Computed values

Crystal  Space group  Method  Remark  Result
GeSi6C7  R3  HSE06 hybrid DFT  -  calculated smallest direct band-gap energy Eg,dir 3.01 eV; calculated band-gap energy (incl. SOC) 2.29 eV
V3O5F3  Cc  HSE06 hybrid DFT  -  calculated smallest direct band-gap energy Eg,dir 2.09 eV
SrInSnH  P3m1  r2SCAN+rVV10  -  calculated smallest direct band-gap energy Eg,dir 0.98 eV; calculated band-gap energy (incl. SOC) 0.47 eV
Cs2AsS5  P-1  HSE06 hybrid DFT  -  calculated smallest direct band-gap energy Eg,dir 3.02 eV; calculated band-gap energy (incl. SOC) 2.85 eV
C13H12Cl2N4OPb  P-1  r2SCAN+rVV10  -  calculated smallest direct band-gap energy Eg,dir 2.35 eV; calculated band-gap energy (incl. SOC) 2.34 eV
K2Y2ZrS6  C2/m  HSE06 hybrid DFT  -  calculated smallest direct band-gap energy Eg,dir 3.18 eV; calculated band-gap energy (incl. SOC) 2.80 eV
Cs2HgO2  I4/mmm  GW (G0W0@r2SCAN)  -  calculated smallest direct band-gap energy Eg,dir 4.38 eV; renormalisation factor Z at the valence-band maximum 0.74; renormalisation factor Z at the conduction-band minimum 0.84; calculated band-gap energy (incl. SOC) 4.20 eV; calculated direct gap Eg,dir with spin-orbit coupling included 4.31 eV
HoErAc2O6  P21/c  HSE06 hybrid DFT  4f levels left out  calculated smallest direct band-gap energy Eg,dir 5.93 eV; calculated band-gap energy (incl. SOC) 5.79 eV; calculated direct gap Eg,dir with spin-orbit coupling included 5.87 eV
MgZnCoF6  P-31c  HSE06 hybrid DFT  -  calculated smallest direct band-gap energy Eg,dir 5.26 eV
A-site-ordered perovskite SrCu3Ti4O12  -  r2SCAN meta-GGA  -  calculated smallest direct band-gap energy Eg,dir 1.29 eV
NaNb3O8  Ibam  GW (G0W0@r2SCAN)  -  calculated smallest direct band-gap energy Eg,dir 3.94 eV; renormalisation factor Z at the valence-band maximum 0.75; renormalisation factor Z at the conduction-band minimum 0.78; calculated band-gap energy (incl. SOC) 3.88 eV; calculated direct gap Eg,dir with spin-orbit coupling included 3.94 eV
K2PbNpCl8  P2/m  r2SCAN+U  -  calculated smallest direct band-gap energy Eg,dir 1.59 eV; calculated band-gap energy (incl. SOC) 1.54 eV